Simulation summary

| compound | symmetry | case | method | density of states within about 0.4 eV of the Fermi level [states/eV per atom] |
|---|---|---|---|---|
| GeSn11 | P31m, no. 157 | - | LDA | 0.107 |
| WReSeS3 | - | sheet | optB88-vdW | 0.415 |
| LaCuAuGe2 | I-4m2, no. 119 | - | HSE06 | 0.212 |
| SnMoSe3Te | P3m1 | Bi substituting for Te, 1 in 4 | LDA | 0.349 |